rock-salt ScSb (Fm-3m) was studied in AM05, where its unit cell volume (8 atoms) equals 197.4 Å³.

B2 HfCo was studied in DFT-LDA (remark: doubtful), where its unit cell volume (Z = 1) equals 29.19 Å³.

Within HSE06 hybrid DFT, CaHg (#63) is found to have a unit cell volume of 233.9 Å³ and a number of formula units Z of 4.

Within DFT (PBEsol), LaScRu (#129) is found to have a unit cell volume (Z = 2) of 134.9 Å³.